1. ZnIrSc₃ (Cmcm): r2SCAN meta-GGA mean Bader charge on scandium atoms 1.33 e, mean Bader charge on iridium atoms -2.81 e, mean Bader charge on zinc atoms -1.18 e
2. Ta₂S (Pbcm): r2SCAN meta-GGA mean Bader charge on tantalum atoms 0.61 e, mean Bader charge on sulfur atoms -1.22 e
3. tetragonal tungsten bronze Nb₅Sr₃O₁₅: r2SCAN meta-GGA mean Bader charge on strontium atoms 1.68 e, mean Bader charge on niobium atoms 2.84 e, mean Bader charge on oxygen atoms -1.28 e
4. Sn₂RhCa (Cmcm): r2SCAN meta-GGA mean Bader charge on calcium atoms 1.37 e, mean Bader charge on rhodium atoms -1.17 e, mean Bader charge on tin atoms -0.10 e
5. CuAs2O6 (C2/m): r2SCAN+U mean Bader charge on copper atoms 1.39 e, mean Bader charge on arsenic atoms 2.89 e, mean Bader charge on oxygen atoms -1.19 e
6. Tc₂CaBaO₈ (P3̄m1): r2SCAN meta-GGA mean Bader charge on barium atoms 1.69 e, mean Bader charge on calcium atoms 1.66 e, mean Bader charge on technetium atoms 2.39 e, mean Bader charge on oxygen atoms -1.02 e
7. VBi (Pmma): r2SCAN+rVV10 mean Bader charge on vanadium atoms 0.40 e, mean Bader charge on bismuth atoms -0.40 e
8. K₂HoWO₈P (Ibca): r2SCAN meta-GGA mean Bader charge on potassium atoms 0.89 e, mean Bader charge on holmium atoms 2.29 e, mean Bader charge on tungsten atoms 2.92 e, mean Bader charge on phosphorus atoms 3.87 e, mean Bader charge on oxygen atoms -1.36 e
9. IrRh (R3̄m): r2SCAN meta-GGA mean Bader charge on rhodium atoms 0.10 e, mean Bader charge on iridium atoms -0.10 e
10. Pb₄SeCl₆ (Cm): r2SCAN+rVV10 mean Bader charge on lead atoms 1.26 e, mean Bader charge on selenium atoms -0.89 e, mean Bader charge on chlorine atoms -0.69 e
11. MnAg₂GeS₄ (Pna2₁): r2SCAN meta-GGA mean Bader charge on silver atoms 0.45 e, mean Bader charge on manganese atoms 1.24 e, mean Bader charge on germanium atoms 1.43 e, mean Bader charge on sulfur atoms -0.89 e
12. Np₂AgLiO₂Te₂ (P4̄m2): r2SCAN meta-GGA mean Bader charge on lithium atoms 0.88 e, mean Bader charge on silver atoms -0.03 e, mean Bader charge on neptunium atoms 2.00 e, mean Bader charge on oxygen atoms -1.36 e, mean Bader charge on tellurium atoms -1.07 e
13. Cr₂ZrCP (Cmcm): r2SCAN meta-GGA mean Bader charge on zirconium atoms 1.86 e, mean Bader charge on chromium atoms 0.71 e, mean Bader charge on carbon atoms -1.78 e, mean Bader charge on phosphorus atoms -1.51 e
14. Lu₂CH₂ (P3̄m1): r2SCAN meta-GGA mean Bader charge on lutetium atoms 1.82 e, mean Bader charge on carbon atoms -2.21 e, mean Bader charge on hydrogen atoms -0.72 e
15. Ge₂SiF₈ (C2/m): r2SCAN+rVV10 mean Bader charge on germanium atoms 1.59 e, mean Bader charge on silicon atoms 3.41 e, mean Bader charge on fluorine atoms -0.83 e
16. AgCuBa₆ (P3̄1c): r2SCAN meta-GGA mean Bader charge on barium atoms 0.59 e, mean Bader charge on copper atoms -1.78 e, mean Bader charge on silver atoms -1.75 e